With DFT-r2SCAN, we obtain for melt-quenched amorphous Y2O3-doped SiO2 (5.8 mol% Y2O3) (remark: a learned potential made the glass) a formation energy of -2.995 eV/atom.